{"compound": "BaMg2S3", "space_group": "Immm", "method": "DFT-r2SCAN", "gap slope with pressure [meV/GPa]": -38.1, "calculated gap slope with log volume [eV]": 2.21, "calculated least direct gap slope with log volume [eV]": 1.89, "hydrostatic bulk modulus [GPa]": 58.0}
{"compound": "tellurium trioxide", "space_group": "Pnna", "method": "DFT-r2SCAN", "gap slope with pressure [meV/GPa]": 68.1, "calculated gap slope with log volume [eV]": -5.23, "calculated least direct gap slope with log volume [eV]": -5.23, "hydrostatic bulk modulus [GPa]": 76.9}
{"compound": "V4O3F9", "space_group": "P1", "method": "r2SCAN+U", "gap slope with pressure [meV/GPa]": -41.5, "calculated gap slope with log volume [eV]": 0.92, "calculated least direct gap slope with log volume [eV]": 1.46, "log moment slope with log volume": 0.03, "hydrostatic bulk modulus [GPa]": 22.1}
{"compound": "C₁₁H₁₄OS", "space_group": "P-1", "method": "r2SCAN+rVV10", "gap slope with pressure [meV/GPa]": -108, "calculated gap slope with log volume [eV]": 1.16, "calculated least direct gap slope with log volume [eV]": 1.43, "hydrostatic bulk modulus [GPa]": 10.8}
{"compound": "C₆H₁₂Cl₂MnN₄O₂", "space_group": "P2₁/c", "method": "r2SCAN+rVV10", "gap slope with pressure [meV/GPa]": -106, "calculated gap slope with log volume [eV]": 1.63, "calculated least direct gap slope with log volume [eV]": 1.67, "log moment slope with log volume": 0.01, "hydrostatic bulk modulus [GPa]": 15.4}
{"compound": "K3Gd(BH4)6", "space_group": "P21/c", "method": "DFT-r2SCAN", "gap slope with pressure [meV/GPa]": -2.8, "calculated gap slope with log volume [eV]": 0.04, "calculated least direct gap slope with log volume [eV]": -0.04, "log moment slope with log volume": 0.00, "hydrostatic bulk modulus [GPa]": 13.7}
{"compound": "Ba₂CdBi₂", "space_group": "Cmc2₁", "method": "r2SCAN+rVV10", "gap slope with pressure [meV/GPa]": 59.3, "calculated gap slope with log volume [eV]": -1.69, "calculated least direct gap slope with log volume [eV]": -1.69, "hydrostatic bulk modulus [GPa]": 28.5}
{"compound": "CaCeN₂", "space_group": "R-3m", "method": "DFT-r2SCAN", "gap slope with pressure [meV/GPa]": 7.4, "calculated gap slope with log volume [eV]": -0.97, "calculated least direct gap slope with log volume [eV]": -0.53, "hydrostatic bulk modulus [GPa]": 131}
{"compound": "YSc₂N₃", "space_group": "P-3m1", "method": "DFT-r2SCAN", "gap slope with pressure [meV/GPa]": -9.8, "calculated gap slope with log volume [eV]": 1.90, "calculated least direct gap slope with log volume [eV]": 2.19, "hydrostatic bulk modulus [GPa]": 194}
{"compound": "rhombohedral holmium oxyfluoride", "method": "DFT-r2SCAN", "remark": "4f levels left out", "gap slope with pressure [meV/GPa]": 11.0, "calculated gap slope with log volume [eV]": -1.72, "calculated least direct gap slope with log volume [eV]": -1.72, "hydrostatic bulk modulus [GPa]": 157}
{"compound": "C₁₃H₁₆N₂S", "space_group": "P-1", "method": "r2SCAN+rVV10", "gap slope with pressure [meV/GPa]": -118, "calculated gap slope with log volume [eV]": 1.24, "calculated least direct gap slope with log volume [eV]": 0.97, "hydrostatic bulk modulus [GPa]": 10.5}
{"compound": "LaBiMn2O6", "space_group": "Pmc21", "method": "r2SCAN+U", "gap slope with pressure [meV/GPa]": -60.2, "calculated gap slope with log volume [eV]": 8.36, "calculated least direct gap slope with log volume [eV]": 7.79, "log moment slope with log volume": 0.16, "hydrostatic bulk modulus [GPa]": 139}
{"compound": "Rb₅BrCl₄", "space_group": "C2/m", "method": "r2SCAN+rVV10", "gap slope with pressure [meV/GPa]": 162, "calculated gap slope with log volume [eV]": -2.89, "calculated least direct gap slope with log volume [eV]": -2.89, "hydrostatic bulk modulus [GPa]": 17.8}
{"compound": "terbium oxysulfide", "space_group": "P-3m1", "method": "DFT-r2SCAN", "remark": "4f levels left out", "gap slope with pressure [meV/GPa]": 17.7, "calculated gap slope with log volume [eV]": -2.29, "calculated least direct gap slope with log volume [eV]": -3.34, "hydrostatic bulk modulus [GPa]": 130}
{"compound": "CaRuO₄F", "space_group": "C2/m", "method": "DFT-r2SCAN", "gap slope with pressure [meV/GPa]": 17.3, "calculated gap slope with log volume [eV]": -0.51, "calculated least direct gap slope with log volume [eV]": -0.34, "log moment slope with log volume": 0.06, "hydrostatic bulk modulus [GPa]": 29.7}
{"compound": "C₄H₈CuO₆", "space_group": "P-1", "method": "r2SCAN+rVV10", "gap slope with pressure [meV/GPa]": -5.9, "calculated gap slope with log volume [eV]": 0.12, "calculated least direct gap slope with log volume [eV]": 0.13, "log moment slope with log volume": 0.01, "hydrostatic bulk modulus [GPa]": 21.1}